Calculated properties

When PbGe3Te4 (Pm) is calculated with r2SCAN+rVV10, the unit cell volume (8 atoms) is 234.5 Å³.
When CdHg<sub>3</sub>S<sub>3</sub>Te (No. 160) is calculated with HSE12+SOC, the unit-cell volume (hexagonal axes) is 663.6 Å³, the number of atoms in the cell is 24 and the volume per atom is 27.65 Å³.
We ran r2SCAN+U on Sr2FeTiO6 (R-3m) and found that its unit cell volume (hexagonal axes, 60 atoms) is 705.0 Å³.
We ran MACE-MPA-0 (machine-learned potential) on C15 LaNi<sub>2</sub> and found that its unit cell volume is 397.5 Å³ and its number of formula units Z is 8.
When pyrite IrO<sub>2</sub> is calculated with r2SCAN, the unit cell volume is 116.3 Å³ and the number of formula units Z is 4.
We ran BEEF-vdW on CuIn<sub>5</sub> (No. 123) and found that its cell volume (Z = 1) is 152.4 Å³.
We ran MACE-MPA-0 (machine-learned potential) on HgMn<sub>6</sub>S<sub>7</sub> (No. 119) and found that its volume of the unit cell (28 atoms) is 646.7 Å³.
We ran HSE06+D3 on B<sub>2</sub>Br<sub>3</sub>I<sub>3</sub> (No. 6) and found that its cell volume V is 319.9 Å³, its number of formula units Z is 1 and its volume per atom is 39.98 Å³.
When YCu<sub>2</sub>ScTe<sub>4</sub> (No. 10) is calculated with r2SCAN+rVV10, the volume of the conventional unit cell (Z = 1) is 214.3 Å³ and the volume per atom is 26.79 Å³.
When Hf<sub>3</sub>Zn<sub>2</sub>Pb (No. 123) is calculated with HSE12s, the volume of the unit cell (6 atoms) is 120.3 Å³.
We ran PBEsol on TaSbSe<sub>5</sub> (No. 107) and found that its volume of the conventional unit cell (14 atoms) is 632.8 Å³.
We ran PBE on TaVP2 (Pmm2) and found that its unit cell volume (4 atoms) is 58.90 Å³.
We ran r2SCAN on CrB2 (Pbam) and found that its cell volume (Z = 8) is 205.2 Å³ and its volume per atom is 8.550 Å³.
We ran PBEsol+D3(BJ)+SOC on InAlPSb (No. 17) and found that its unit cell volume (8 atoms) is 208.9 Å³.
We ran r2SCAN on MnFeAs (P-62m) and found that its unit-cell volume is 127.4 Å³ and its number of formula units Z is 3.
When Cu<sub>4</sub>FeS<sub>5</sub> (No. 36) is calculated with PBE, the volume of the conventional unit cell (40 atoms) is 712.4 Å³ and the volume per atom is 17.81 Å³.
When CaCuIn<sub>5</sub> (No. 123) is calculated with r2SCAN, the unit-cell volume (Z = 1) is 165.1 Å³ and the volume per atom is 23.59 Å³.
We ran r2SCAN+rVV10 on MnSn2Se4 (R-3m) and found that its volume of the unit cell (hexagonal axes) is 509.0 Å³ and its number of atoms in the cell is 21.
We ran PBE+D3(BJ) on ordered Sb<sub>2</sub>S<sub>0.5</sub>Te<sub>2.5</sub> (No. 2) and found that its volume of the conventional unit cell is 300.8 Å³ and its number of atoms in the cell is 10.
We ran LDA on Au<sub>2</sub>InSn<sub>3</sub> (No. 115) and found that its unit cell volume (6 atoms) is 143.8 Å³.
When Ca<sub>3</sub>Pd<sub>2</sub>Al<sub>9</sub> (No. 71) is calculated with r2SCAN, the volume of the unit cell (Z = 2) is 539.6 Å³.
We ran r2SCAN on monoclinic CoAs<sub>2</sub> and found that its unit cell volume is 184.0 Å³ and its number of formula units Z is 4.
When Si6C5 (C2/m) is calculated with MACE-MPA-0 (machine-learned potential), the conventional cell volume (Z = 2) is 213.1 Å³ and the volume per atom is 9.685 Å³.
When ScBN<sub>2</sub> (No. 187) is calculated with LDA, the cell volume (Z = 1) is 51.60 Å³.